| compound | symmetry | functional | result |
|---|---|---|---|
| orthorhombic Al2S4Sr | Cccm, No. 66 | OFR2 | unit-cell volume (28 atoms) 642.8 Å³ |
| trigonal BaHf3O9Sr2 | P-3m1, No. 164 | PBEsol | unit-cell volume 211.8 Å³; number of formula units Z 1 |
| tetragonal Ba2O6PdU | I4/m, No. 87 | r2SCAN+rVV10 | unit-cell volume (20 atoms) 310.0 Å³; volume per atom 15.50 Å³ |
| tetragonal Ga2PdY3 | P4/mmm, No. 123 | mBEEF | unit-cell volume (Z = 1) 134.5 Å³; volume per atom 22.42 Å³ |
| rhombohedral ordered In0.8Ga0.2As0.2Sb0.8 | R-3m, No. 166 | PBEsol | unit-cell volume (hexagonal axes) 768.6 Å³; number of atoms in the cell 30 |
| trigonal AuNiSbSn | P3m1, No. 156 | PBE | unit-cell volume 82.06 Å³; number of formula units Z 1 |
| triclinic CuO8P2Zn2 | P-1, No. 2 | HSE06 | unit-cell volume (13 atoms) 146.3 Å³; volume per atom 11.25 Å³ |
| orthorhombic GeMnPd2 | Cmcm, No. 63 | PBEsol | unit-cell volume (Z = 4) 236.4 Å³ |
| monoclinic RbS2SeSiTl | C2/m, No. 12 | r2SCAN+rVV10 | unit-cell volume (24 atoms) 689.0 Å³; volume per atom 28.71 Å³ |
| tetragonal O6SnSr2Ti | I4/m, No. 87 | vdW-DF-C09 | unit-cell volume 252.1 Å³; number of formula units Z 2 |
| monoclinic Co2GeSi | P21, No. 4 | PBEsol | unit-cell volume 89.86 Å³; number of formula units Z 2; volume per atom 11.23 Å³ |
| YMo2N3 | P4/mmm | r²SCAN | unit-cell volume (18 atoms) 220.0 Å³ |